Simulation summary

Compound, Space group, Functional, Result
RhPd14Ga, Amm2, r2SCAN meta-GGA, average atomic basin volume of rhodium from Bader analysis 15.1 Å3; average atomic basin volume of palladium from Bader analysis 15.0 Å3; average atomic basin volume of gallium from Bader analysis 11.7 Å3
cadmium nickel fluoride (CdNi2F6), "P42/mnm, no. 136", r²SCAN+U, average atomic basin volume of cadmium from Bader analysis 14.0 Å3; average atomic basin volume of nickel from Bader analysis 9.0 Å3; average atomic basin volume of fluorine from Bader analysis 13.3 Å3
Sc3HfAs4, Cmmm, r2SCAN meta-GGA, average atomic basin volume of scandium from Bader analysis 11.0 Å3; average atomic basin volume of hafnium from Bader analysis 14.1 Å3; average atomic basin volume of arsenic from Bader analysis 28.6 Å3
CH6MnN10, P21/c, r²SCAN+rVV10, average atomic basin volume of manganese from Bader analysis 9.6 Å3; average atomic basin volume of carbon from Bader analysis 10.0 Å3; average atomic basin volume of nitrogen from Bader analysis 14.1 Å3; average atomic basin volume of hydrogen from Bader analysis 4.5 Å3
COSCl2, P21/c, r²SCAN+rVV10, average atomic basin volume of carbon from Bader analysis 6.8 Å3; average atomic basin volume of oxygen from Bader analysis 18.0 Å3; average atomic basin volume of sulfur from Bader analysis 22.7 Å3; average atomic basin volume of chlorine from Bader analysis 28.2 Å3
chromium oxide (Cr2O5), "P212121, no. 19", r²SCAN+U, average atomic basin volume of chromium from Bader analysis 7.0 Å3; average atomic basin volume of oxygen from Bader analysis 14.8 Å3
Sr2CaGeO, P4/mmm, r2SCAN meta-GGA, average atomic basin volume of strontium from Bader analysis 19.6 Å3; average atomic basin volume of calcium from Bader analysis 15.4 Å3; average atomic basin volume of germanium from Bader analysis 50.1 Å3; average atomic basin volume of oxygen from Bader analysis 15.8 Å3
Y2MgCoO6, P21/c, r²SCAN+U, average atomic basin volume of yttrium from Bader analysis 11.9 Å3; average atomic basin volume of magnesium from Bader analysis 4.3 Å3; average atomic basin volume of cobalt from Bader analysis 6.5 Å3; average atomic basin volume of oxygen from Bader analysis 12.1 Å3
Fr-Au-Tl compound FrAuTl2, "Cmcm, no. 63", r2SCAN meta-GGA, average atomic basin volume of francium from Bader analysis 44.0 Å3; average atomic basin volume of gold from Bader analysis 29.9 Å3; average atomic basin volume of thallium from Bader analysis 34.2 Å3
Mg2Cu3, Cmce, r2SCAN meta-GGA, average atomic basin volume of magnesium from Bader analysis 6.7 Å3; average atomic basin volume of copper from Bader analysis 21.4 Å3
barium cobalt fluoride (Ba2CoF6), "C2/m, no. 12", r²SCAN+U, average atomic basin volume of barium from Bader analysis 23.3 Å3; average atomic basin volume of cobalt from Bader analysis 8.4 Å3; average atomic basin volume of fluorine from Bader analysis 14.2 Å3
UTe2Br6, "P-1, no. 2", r²SCAN+rVV10, average atomic basin volume of uranium from Bader analysis 18.6 Å3; average atomic basin volume of tellurium from Bader analysis 35.1 Å3; average atomic basin volume of bromine from Bader analysis 37.4 Å3
C6H4Br2, "P21/c, no. 14", r²SCAN+rVV10, average atomic basin volume of carbon from Bader analysis 10.7 Å3; average atomic basin volume of hydrogen from Bader analysis 6.3 Å3; average atomic basin volume of bromine from Bader analysis 34.7 Å3
Ba2V2OSe2F2, "I4/mmm, no. 139", r2SCAN meta-GGA, average atomic basin volume of barium from Bader analysis 23.6 Å3; average atomic basin volume of vanadium from Bader analysis 11.3 Å3; average atomic basin volume of oxygen from Bader analysis 12.9 Å3; average atomic basin volume of selenium from Bader analysis 30.0 Å3; average atomic basin volume of fluorine from Bader analysis 14.6 Å3
Ti-Nb-Mo-Rh compound TiNbMoRh, "P4mm, no. 99", r2SCAN meta-GGA, average atomic basin volume of titanium from Bader analysis 10.1 Å3; average atomic basin volume of niobium from Bader analysis 14.2 Å3; average atomic basin volume of molybdenum from Bader analysis 18.7 Å3; average atomic basin volume of rhodium from Bader analysis 20.1 Å3
CsAgPaTe4, P21/m, r²SCAN+rVV10, average atomic basin volume of cesium from Bader analysis 37.5 Å3; average atomic basin volume of silver from Bader analysis 21.6 Å3; average atomic basin volume of protactinium from Bader analysis 22.2 Å3; average atomic basin volume of tellurium from Bader analysis 39.0 Å3
lanthanum zinc iridium oxide (La2ZnIrO6), "R-3, no. 148", r2SCAN meta-GGA, average atomic basin volume of lanthanum from Bader analysis 17.7 Å3; average atomic basin volume of zinc from Bader analysis 8.1 Å3; average atomic basin volume of iridium from Bader analysis 11.8 Å3; average atomic basin volume of oxygen from Bader analysis 11.6 Å3
lanthanum sulfide (La3S4), "I-43d, no. 220", r2SCAN meta-GGA, average atomic basin volume of lanthanum from Bader analysis 20.9 Å3; average atomic basin volume of sulfur from Bader analysis 26.3 Å3
Zr3Al2N, P4132, r2SCAN meta-GGA, average atomic basin volume of zirconium from Bader analysis 15.7 Å3; average atomic basin volume of aluminum from Bader analysis 20.5 Å3; average atomic basin volume of nitrogen from Bader analysis 12.5 Å3
RbSnBr2F, "P21/m, no. 11", r²SCAN+rVV10, average atomic basin volume of rubidium from Bader analysis 26.6 Å3; average atomic basin volume of tin from Bader analysis 22.5 Å3; average atomic basin volume of bromine from Bader analysis 37.6 Å3; average atomic basin volume of fluorine from Bader analysis 16.5 Å3
Ba6NiPd2, C2/m, r²SCAN+rVV10, average atomic basin volume of barium from Bader analysis 45.2 Å3; average atomic basin volume of nickel from Bader analysis 37.5 Å3; average atomic basin volume of palladium from Bader analysis 42.2 Å3
Ag3(CO3)2, "P-1, no. 2", r²SCAN+rVV10, average atomic basin volume of silver from Bader analysis 17.7 Å3; average atomic basin volume of carbon from Bader analysis 2.9 Å3; average atomic basin volume of oxygen from Bader analysis 13.3 Å3
VWMnCo9, R3m, r2SCAN meta-GGA, average atomic basin volume of vanadium from Bader analysis 9.4 Å3; average atomic basin volume of tungsten from Bader analysis 13.7 Å3; average atomic basin volume of manganese from Bader analysis 10.2 Å3; average atomic basin volume of cobalt from Bader analysis 11.5 Å3
La-Ni-Ga-Al compound La3NiGa8Al2, "Pmmm, no. 47", r2SCAN meta-GGA, average atomic basin volume of lanthanum from Bader analysis 23.2 Å3; average atomic basin volume of nickel from Bader analysis 20.7 Å3; average atomic basin volume of gallium from Bader analysis 21.5 Å3; average atomic basin volume of aluminum from Bader analysis 11.4 Å3